Computed values

FeB-type LaCu, (101) facet by the study of adsorption in BEEF-vdW (on RPBE's structures) => spread of the adsorption energy of O over BEEF-vdW's ensemble 0.36 eV
AlTi$_{3}$N$_{2}$ MAX phase, (10-10) facet by the study of adsorption in BEEF-vdW (on RPBE's structures) => spread of the adsorption energy of O over BEEF-vdW's ensemble 0.37 eV
ZrCuSiAs (P4/nmm, #129), (001) facet, slab: large by the study of adsorption in BEEF-vdW (on RPBE's structures) => spread of the adsorption energy of O over BEEF-vdW's ensemble 0.39 eV